Computed values

Calculations on chi-WCo3 (spins alternating (0001) planes) with r²SCAN (remark: doubtful: it includes the strain energy of another functional's geometry) yield an energy relative to the ferromagnetic start of 29.86 meV per Co atom.